{"compound": "MnZn3Se4", "space_group": "P-43m", "method": "PBEsol", "enthalpy of formation [eV/atom]": -0.49}
{"compound": "Ta5Nb2Co6", "space_group": "R-3m", "method": "r2SCAN", "N(EF) including spin-orbit coupling [per eV per atom]": 1.00, "cohesive energy per atom with spin-orbit coupling (SOC) [eV/atom]": 6.14}
{"compound": "Rb3CdB5O10", "space_group": "P2_1/c", "method": "r2SCAN shifted to the HSE06 gap", "E_onset (direct absorption, α = 1/μm) [eV]": 5.75, "calculated absorption onset energy minus bandgap [eV]": 0.25, "E_onset (direct absorption, α = 10/μm) [eV]": 6.85, "direct optical absorption coefficient α at λ = 589 nm [per μm]": 0.00, "theoretical maximum power conversion efficiency of a 0.5 μm thick solar cell from direct absorption [%]": 0.0}
{"compound": "YNiAl4Ge2", "space_group": "R-3m", "method": "BEEF-vdW", "remark": "doubtful: it includes the strain energy of another functional's geometry", "enthalpy of formation [eV/atom]": -0.46}
{"compound": "Ba6YMn(BO3)6", "space_group": "P-1", "method": "r2SCAN+U", "remark": "the magnetic order is undecided", "largest atomic magnetic moment [μB]": 3.42, "magnetic polarization J [T]": 0.11, "magnetic energy difference ΔE = E_other − EFM (lowest-energy other order) [meV per magnetic atom]": 0.0}
{"compound": "Cu2PtTe6", "space_group": "P-31m", "method": "HSE06", "calculated band gap with SOC [eV]": 0.00}
{"compound": "CrTiMoO6", "space_group": "P4_2nm", "method": "r2SCAN+U", "VBM offset between the two spin channels [eV]": 0.78, "onset of opposite-spin states above the bottom of the conduction band [eV]": 0.73}
{"compound": "CdZn5S5Se", "space_group": "P3m1", "method": "PBEsol", "volume per atom [Å³ per atom]": 20.6}
{"compound": "Y6PdAg5", "space_group": "Cmmm", "method": "r2SCAN", "bare intraband plasma frequency ħω_p [eV]": 4.70, "smallest principal value of unscreened ħω_p [eV]": 4.57, "lowest plasmon energy ħω_pl [eV]": 11.45, "localized surface plasmon resonance quality factor −ε1/ε2 at 633 nm": 0.51, "solar absorptance αs (opaque) [%]": 38, "visible transmittance T_vis at a film thickness of 10 nm [%]": 52}
{"compound": "SrFe4O8", "space_group": "P-1", "method": "r2SCAN+U", "conduction-band effective mass at 4° from the a axis [m_0]": 1.5, "effective electron mass at 17° to the b* axis [m_0]": 4.0}
{"compound": "Ca2Mg2SeS3", "space_group": "Amm2", "method": "PBEsol", "average high-frequency dielectric constant": 5.219, "directionally averaged long-wavelength refractive index": 2.284}
{"compound": "SrCuAu11", "space_group": "C2/m", "method": "r2SCAN", "interband ε2 at 3 eV": 8.3, "interband ε2 at 5 eV": 5.1}